Within GGA-PBEsol, NbTi2N3 (Immm) is found to have a volume of the unit cell of 116.6 Å³ and a number of atoms in the cell of 12. Within r2SCAN+rVV10, Bi2Au3NaRb2 (C2/m) is found to have a cell volume V (32 atoms) of 959.7 Å³. Ni5LiO6 (C2/m) was studied in r²SCAN, where its unit cell volume equals 210.7 Å³, its number of formula units Z equals 2 and its volume per atom equals 8.780 Å³. Within GGA-PBE, Ac2O2Se (Pnma) is found to have a conventional cell volume of 455.2 Å³ and a number of atoms in the cell of 20. Within r²SCAN, Au4BaK (P6/mmm) is found to have a conventional cell volume of 168.4 Å³ and a number of atoms in the cell of 6. YMgZr3N5 (C2/m) was studied in GGA-PBEsol, where its unit cell volume equals 482.4 Å³ and its number of formula units Z equals 4. Zn2MgO3 (I4/mmm) was studied in r²SCAN, where its volume of the conventional unit cell equals 115.3 Å³, its number of formula units Z equals 2 and its volume per atom equals 9.611 Å³. Within SevenNet-l3i5 (machine-learned potential), ZrTiSi2 (Pmc21) is found to have a cell volume V of 132.4 Å³, a number of formula units Z of 2 and a volume per atom of 16.55 Å³. Within MACE-MPA-0 (machine-learned potential), Rh2LaP (Cmmm) is found to have a cell volume of 296.2 Å³ and a number of atoms in the cell of 16. Within PET-OMAD-S (machine-learned potential), In3BN4 (Pm) is found to have a cell volume of 102.4 Å³ and a number of atoms in the cell of 8. SnTi2SrO6 (P4/mmm) was studied in GGA-PBEsol, where its conventional cell volume equals 118.6 Å³ and its number of atoms in the cell equals 10. Hg3Cd3S4Se2 (P3m1) was studied in Stillinger-Weber (force field), where its unit-cell volume (12 atoms) equals 311.3 Å³. Cd3ZnTe4 (R3m) was studied in r²SCAN, where its cell volume V (hexagonal axes) equals 805.3 Å³ and its number of formula units Z equals 3. Within r²SCAN, Ni2Pt3Co2 (Cm) is found to have a unit-cell volume (14 atoms) of 181.6 Å³ and a volume per atom of 12.97 Å³. columbium carbide (R3m) was studied in GGA-PBEsol, where its conventional cell volume (hexagonal axes) equals 578.1 Å³, its number of formula units Z equals 21 and its volume per atom equals 13.76 Å³. SrLiP (P-6m2) was studied in r²SCAN, where its volume of the unit cell (Z = 1) equals 67.53 Å³. Within r²SCAN, Ga5As3Se3 (Pmm2) is found to have a volume of the conventional unit cell (11 atoms) of 264.6 Å³. RbLa2Ag3Te8 (P4mm) was studied in r2SCAN+rVV10, where its cell volume V equals 424.9 Å³, its number of formula units Z equals 1 and its volume per atom equals 30.35 Å³. Within GGA-PBEsol, L10 AuAg (P4/mmm) is found to have a cell volume V of 33.83 Å³ and a number of formula units Z of 1. delta-NaAsSe2 was studied in SCAN, where its unit-cell volume equals 1683 Å³, its number of formula units Z equals 16 and its volume per atom equals 26.29 Å³. Within GGA-PBEsol, Ra2ZrSnO6 (Fm-3m) is found to have a unit cell volume (40 atoms) of 588.4 Å³. Ag5LuBa2S6 (C2/m) was studied in r²SCAN, where its volume of the unit cell (Z = 2) equals 644.8 Å³. pyrite-type rhodium diselenide was studied in revPBE+D3, where its volume of the conventional unit cell equals 213.8 Å³ and its number of formula units Z equals 4. BiCuCs2I6 (P4/mmm) was studied in PET-MAD-S 1.6 (machine-learned potential), where its cell volume V (Z = 1) equals 428.8 Å³. Within rVV10, 1T-TaS2 (P-3m1) is found to have a cell volume V of 59.84 Å³, a number of atoms in the cell of 3 and a volume per atom of 19.95 Å³. Within r²SCAN, BeCdSSe (P3m1) is found to have a volume of the unit cell of 253.6 Å³ and a number of formula units Z of 3. Within GGA-PBEsol, Hg5CoO6 (P3m1) is found to have a unit cell volume of 191.3 Å³, a number of formula units Z of 1 and a volume per atom of 15.94 Å³. Within r2SCAN+U, Mn4LaSr3O12 (P-42m) is found to have a unit cell volume (Z = 1) of 225.8 Å³ and a volume per atom of 11.29 Å³. Al3Sc7 (Immm) was studied in r²SCAN, where its volume of the unit cell equals 431.8 Å³ and its number of formula units Z equals 2. Within r²SCAN, Sr4MgPd (C2/c) is found to have a unit cell volume of 949.7 Å³ and a number of formula units Z of 4. InBSb2 (R3m) was studied in MACE-MPA-0 (machine-learned potential), where its volume of the conventional unit cell (hexagonal axes, Z = 3) equals 314.4 Å³. Pb2Au2ScCa (P-3m1) was studied in HSE06, where its unit cell volume (Z = 1) equals 145.6 Å³ and its volume per atom equals 24.26 Å³.